{"formula": "PdTeO4", "sg": "P2_1/c", "xc": "r2SCAN", "electron effective mass m_n* (density of states) [m₀]": 0.80, "CB effective density of states at room temperature [per cm³]": 1.8e+19, "energy separation to the next conduction band of the same spin [eV]": 0.63, "valence-band hole effective mass [m₀]": 2.2, "m_dh* [m₀]": 6.8, "N_v at room temperature [per cm³]": 4.4e+20}
{"formula": "KLiO", "sg": "Cmce", "xc": "r2SCAN", "electron effective mass m_n* (density of states) [m₀]": 0.48, "CB effective density of states at room temperature [per cm³]": 8.3e+18, "energy separation between the two lowest conduction bands [eV]": 1.20, "valence-band hole effective mass [m₀]": 3.9, "m_dh* [m₀]": 15, "N_v at room temperature [per cm³]": 1.5e+21}
{"formula": "Rb2HgF5", "sg": "C2/c", "xc": "r2SCAN", "electron effective mass m_n* (density of states) [m₀]": 18, "CB effective density of states at room temperature [per cm³]": 2e+21, "energy separation to the next conduction band of the same spin [eV]": 0.00, "valence-band hole effective mass [m₀]": 2.2, "m_dh* [m₀]": 7.6, "N_v at room temperature [per cm³]": 5.3e+20}
{"formula": "Na2CuCl4", "sg": "C2/m", "xc": "r2SCAN", "electron effective mass m_n* (density of states) [m₀]": 11, "CB effective density of states at room temperature [per cm³]": 9.2e+20, "energy separation to the next conduction band of the same spin [eV]": 3.80, "valence-band hole effective mass [m₀]": 8.2, "m_dh* [m₀]": 6.3, "N_v at room temperature [per cm³]": 3.9e+20}
{"formula": "NaErWMoO8", "sg": "I-4", "xc": "r2SCAN", "electron effective mass m_n* (density of states) [m₀]": 4.6, "CB effective density of states at room temperature [per cm³]": 2.5e+20, "energy separation between the two lowest conduction bands [eV]": 0.48, "valence-band hole effective mass [m₀]": 3.4, "m_dh* [m₀]": 7.0, "N_v at room temperature [per cm³]": 4.6e+20}
{"formula": "ZnAu2F8", "sg": "P21/c", "xc": "r2SCAN", "electron effective mass m_n* (density of states) [m₀]": 3.3, "CB effective density of states at room temperature [per cm³]": 1.5e+20, "energy separation between the two lowest conduction bands [eV]": 0.00, "valence-band hole effective mass [m₀]": 5.0, "m_dh* [m₀]": 11, "N_v at room temperature [per cm³]": 8.7e+20}
{"formula": "Rb4BaU3O12", "sg": "Im-3m", "xc": "r2SCAN", "electron effective mass m_n* (density of states) [m₀]": 23, "CB effective density of states at room temperature [per cm³]": 2.7e+21, "energy separation between the two lowest conduction bands [eV]": 0.00, "valence-band hole effective mass [m₀]": 2.0, "m_dh* [m₀]": 5.1, "N_v at room temperature [per cm³]": 2.9e+20}
{"formula": "BABF", "sg": "P-62c", "xc": "r2SCAN", "electron effective mass m_n* (density of states) [m₀]": 0.46, "CB effective density of states at room temperature [per cm³]": 7.9e+18, "energy separation between the two lowest conduction bands [eV]": 1.07, "valence-band hole effective mass [m₀]": 5.4, "m_dh* [m₀]": 18, "N_v at room temperature [per cm³]": 2e+21}